DFT results

With PET-OMat-S (machine-learned potential), we obtain for Li2H2PCl [No. 6] a unit-cell volume (Z = 1) of 89.05 Å³ and a volume per atom of 14.84 Å³.
With LDA, we obtain for HgSe [P63/mmc] a unit-cell volume of 91.19 Å³ and a number of formula units Z of 2.